Calculated properties

Compound	Space group	Functional	Result
osmium digermanide (OsGe2)	C2/m	B3LYP	unit cell volume (Z = 4) 195.8 Å³
Cs2PtF4Br2	I4/mmm	r2SCAN	cell volume V 435.8 Å³; number of atoms in the cell 18